Calculated properties

## Ca3In3Rh2 (P-62m, #189)
r2SCAN results
DOS(E_F): 0.57 per eV per atom

## AlBa2Pd4Sn (P-3m1, #164)
r2SCAN results
DOS(E_F): 0.54 per eV per atom

## GaTaV2 (P4/mmm, #123)
r2SCAN results
DOS(E_F): 0.50 per eV per atom

## Cu3La3Pd2 (Cmcm, #63)
r2SCAN results
DOS(E_F): 0.63 per eV per atom

## Fe5Ta6V (Cmmm, #65)
r2SCAN results
DOS(E_F): 0.76 per eV per atom

## Mn4NbTi (R3m, #160)
r2SCAN results
DOS(E_F): 0.85 per eV per atom

## N2Sc3 (P-3m1, #164)
r2SCAN results
DOS(E_F): 0.32 per eV per atom

## FSbSr (P2_1/m, #11)
r²SCAN+rVV10 results
DOS(E_F): 0.12 per eV per atom

## As3NTi5 (P6_3/mcm, #193)
r2SCAN results
DOS(E_F): 0.73 per eV per atom

## Al9La2Rh3 (C2/c, #15)
r2SCAN results
DOS(E_F): 0.39 per eV per atom

## Al2PtZr (Pnma, #62)
r2SCAN results
DOS(E_F): 0.14 per eV per atom

## Au4BaGa2Mg (R-3m, #166)
r2SCAN results
DOS(E_F): 0.39 per eV per atom